δ-Al3Ni2 [P-3m1] was studied in vdW-DF2, where its heat of formation equals -0.7 eV per atom. In experiments on Al3Ni2 (P-3m1), the formation enthalpy is -67.5 kcal/mol (298 K).
Within DFT-PBEsol, hexagonal Na3P ((0001) biaxial strain, ε = -1%) is found to have a lowest zone-center optical phonon frequency (negative if imaginary) of 85.26 cm⁻¹.
Pt4GeSi3 [Pm] was studied in optB88-vdW, where its DOS within ~0.4 eV of EF equals 0.265 states/eV per atom.
CsNa2AuS2 [C2/c] was studied in DFT-HSE06, where its heat of formation equals -1.0 eV per atom.
SiP2 [Pnnm] was studied in r²SCAN+rVV10, where its heat of formation equals -0.1 eV per atom.
Within DFT-r2SCAN, Li9Y [R-3m] (without spin polarization) is found to have a calculated energy band gap of 0.0 eV.
Within r²SCAN+rVV10, NaBiCl4 [P-1] (remark: without LO-TO splitting) is found to have a highest-frequency Γ mode without LO–TO splitting of 267 cm⁻¹.
Within optB86b-vdW, LiTaN2 [I41/amd] is found to have a calculated density of 8.94 g/cm3 and an energy relative to competing phases of -63 meV per atom.
A sheet of CdSnGe2Te2 [R3m] (1 layer) was studied in PBE+D3(BJ), where its cleavage energy Ecl equals 0.6 J m-2.
NaGdSiS4 [Pnma] was studied in DFT-r2SCAN, where its heat of formation equals -1.5 eV per atom.
Within DFT-PBE, BaGd2CoO5 [Immm] is found to have a calculated density of 7.62 g/cm3, an energy relative to competing phases of 62 meV per atom, an atomisation energy per atom of 5.98 eV per atom and an electronic density of states at the Fermi level N(EF) of 0.24 per eV per atom.
Within DFT-PBE, KNa3F4 [Pm-3m] is found to have a transverse acoustic velocity vT in polycrystalline form of 3.073 km s⁻¹ and a Debye temperature from elastic constants of 410.2 K.